Computed values

Within r²SCAN shifted to the HSE06 gap, CaCu3Ti4O12 (space group Im-3) is found to have a photon energy at which the direct absorption coefficient reaches 10 μm⁻¹ of 3.62 eV, an α_direct at λ = 589 nm of 0.00 per μm and a theoretical maximum power conversion efficiency of a 0.5 μm thick solar cell from direct absorption of 1.2 %. Within r²SCAN+U shifted to the HSE06 gap, cubic rubidium nickel trifluoride is found to have a photon energy at which the direct absorption coefficient reaches 10 μm⁻¹ of 6.74 eV, an α_direct at λ = 589 nm of 0.00 per μm and a theoretical maximum power conversion efficiency of a 0.5 μm thick solar cell from direct absorption of 0.0 %. Within r²SCAN+rVV10 shifted to the HSE06 gap, Rb2LiPuCl6 (space group Fm-3m) is found to have a photon energy at which the direct absorption coefficient reaches 10 μm⁻¹ of 6.28 eV, an α_direct at λ = 589 nm of 0.00 per μm and a theoretical maximum power conversion efficiency of a 0.5 μm thick solar cell from direct absorption of 0.0 %.